r²SCAN+rVV10 run on Li2ZnSe2 (P2/m, no. 10) finished: ρ = 4.20 g/cm³, energy relative to the most stable decomposition products = 38 meV atom⁻¹, E_coh = 3.21 eV atom⁻¹
DFT-LDA run on NiClBr, 2D slab finished: maximum spin magnetic moment on a single atom = 1.335 μ_B
r²SCAN, from the optical spectrum run on RuO2 (Pa-3) finished: intraband plasma frequency = 2.62 eV; vs lab value: RuO2 (P42/mnm): plasma energy = 5.22 eV (Drude term of Drude-Lorentz fit, bulk)
DFT (PBEsol) run on BeMoO4 (I-4, no. 82) finished: frequency of the lowest Γ-point optical mode (negative values denote imaginary frequencies) = 20.81 cm⁻¹